At the r2SCAN level, Cs2NiO3 (Cmcm, No. 63) shows a cell volume of 460.6 Å³ and a number of formula units Z of 4.
According to HSE06, α-tin monoxide (P4/nmm, No. 129) has a unit cell volume of 72.48 Å³ and a number of atoms in the cell of 4.
According to r2SCAN+rVV10, MgSb2I2 (R-3m, No. 166) has a unit cell volume (hexagonal axes) of 532.2 Å³, a number of formula units Z of 3 and a volume per atom of 35.48 Å³.
According to HSE06, CuAgPtNiAl4 (Pmmm, No. 47) has a unit cell volume (8 atoms) of 110.1 Å³ and a volume per atom of 13.76 Å³.
At the PBEsol level, Zr4Fe2Pt2Sb3As (C2, No. 5) shows a unit-cell volume (24 atoms) of 462.9 Å³.
According to r2SCAN, Sr2Zn4AlSn3 (P-4m2) has a conventional cell volume of 231.9 Å³, a number of atoms in the cell of 10 and a volume per atom of 23.19 Å³.
According to LDA, B2NP (R3m, No. 160) has a unit cell volume (hexagonal axes, 24 atoms) of 203.5 Å³.
At the PBEsol level, HZO (Pmmn, No. 59) shows a unit cell volume (12 atoms) of 131.9 Å³ and a volume per atom of 10.99 Å³.